Calculated properties

## Y₅NiSe₄ (space group I4/m)
DFT-HSE06 results
volume: 23.6 Å³/atom

## LaNi₄Cu₈ (space group I4/mmm)
DFT-r2SCAN results
imaginary part of the interband dielectric function at 3 eV: 13
imaginary part of the interband dielectric function at 5 eV: 6.2

## MnCo3Ge2 (space group P-3m1)
r2SCAN+DMFT at 600 K with a fixed double counting results
relative resistivity variation (assumed scattering rate 1/τ → 0.1/τ): 23 %
paramagnetic-state power factor at 600 K from dynamical mean-field theory: 10.6 μW/(cm K²)
paramagnetic DMFT electronic thermal conductivity at 600 K: 11.1 W/m-K

## wurtzite-derived orthorhombic zinc tin nitride (space group Pna2₁)
derived from HSE06 and from an estimate of the branch point (r2SCAN) results
shifted CNL position E_CNL − EC: 0.385 eV